Computed values

Crystal; Symmetry; Method; Result
Al4CoNd; Pmma; r²SCAN; "resistivity at 300 K (a) 66 μΩ cm; resistivity at 300 K (b) 71 μΩ cm; resistivity at 300 K (c) 59 μΩ cm"
Ni4La3Si4; Immm; r²SCAN; "resistivity at 300 K (a) 59 μΩ cm; resistivity at 300 K (b) 71 μΩ cm; resistivity at 300 K (c) 86 μΩ cm"
Ru5NbSc4; P4/mmm; r²SCAN; "resistivity at 300 K (a) 6.2 μΩ cm; resistivity at 300 K (c) 9.3 μΩ cm"
Ru3W; P-6m2; r²SCAN; "resistivity at 300 K (a) 17 μΩ cm; resistivity at 300 K (c) 23 μΩ cm"
Al3AuLa; I4mm; PBEsol + SOC; "resistivity at 300 K (a) 14 μΩ cm; resistivity at 300 K (c) 17 μΩ cm"
Re3N; P-6m2; PBEsol + SOC; "resistivity at 300 K (a) 17 μΩ cm; resistivity at 300 K (c) 11 μΩ cm"
NiLa2Sb4; P-4m2; r²SCAN; "resistivity at 300 K (a) 27 μΩ cm; resistivity at 300 K (c) 400 μΩ cm"
Pd2SrP2; I4/mmm; r²SCAN; "resistivity at 300 K (a) 36 μΩ cm; resistivity at 300 K (c) 14 μΩ cm"
LaRhIn; P-62m; r²SCAN; "resistivity at 300 K (a) 120 μΩ cm; resistivity at 300 K (c) 70 μΩ cm"